Crystal, Space group, Case, Functional, Remark, Result
CaLaMgZn, "P4mm, No. 99", -, r2SCAN, -, energy above hull (E_hull) 35 meV/atom; E_coh per atom 2.49 eV/atom; density of states at the Fermi level 0.88 per eV per atom; bare electronic specific heat coefficient γ 8.36 mJ/(mol K²); crystal density 3.92 g/cm³
NaLaPd2In4, "Amm2, No. 38", -, r2SCAN, -, energy above hull (E_hull) 0.0 meV/atom; E_coh per atom 3.47 eV/atom; density of states at the Fermi level 0.37 per eV per atom; bare electronic specific heat coefficient γ 6.88 mJ/(mol K²); crystal density 7.55 g/cm³
LuZr3N4, "Pm-3m, No. 221", -, PET-OMAD-S (machine-learned potential), -, wavenumber of the lowest-lying optical phonon at the Brillouin zone centre (negative if imaginary) 161.5 cm^-1; mean linear thermal expansivity at 300 K 6.465 10⁻⁶/K; mode-averaged Grüneisen parameter at T = 300 K 1.572; Cp (300 K) 158.96 J/(mol K); entropy (298.15 K) 156.48 J/(mol K)
amorphous Si62Al38 oxynitride with 15% N, -, -, r²SCAN+rVV10, a learned potential made the glass; the cells have voids, vibrational entropy at 300 K 1.59 k_B per atom; zero-point vibrational energy 101 meV/atom
Sr2Ta5O9, P4/mmm, -, r2SCAN, -, energy above hull (E_hull) 48 meV/atom; E_coh per atom 7.12 eV/atom; density of states at the Fermi level 0.13 per eV per atom; bare electronic specific heat coefficient γ 4.8 mJ/(mol K²); crystal density 9.86 g/cm³; DFT+SOC formation energy -2.807 eV/atom
Nb2MoGa2, P4/mbm, "(100) surface, 6.7 Å film", PBEsol+DMFT, -, Sommerfeld coefficient γ 10.390 mJ/(mol K²)
Ni2GeSi, P21/m, -, r2SCAN, -, energy above hull (E_hull) 33 meV/atom; E_coh per atom 4.83 eV/atom; density of states at the Fermi level 0.27 per eV per atom; bare electronic specific heat coefficient γ 2.60 mJ/(mol K²); crystal density 7.18 g/cm³
VRuIr2, "Ama2, No. 40", -, r2SCAN, -, energy above hull (E_hull) 0.0 meV/atom; E_coh per atom 6.74 eV/atom; density of states at the Fermi level 0.75 per eV per atom; bare electronic specific heat coefficient γ 7.08 mJ/(mol K²); crystal density 16.31 g/cm³; DFT+SOC formation energy -0.441 eV/atom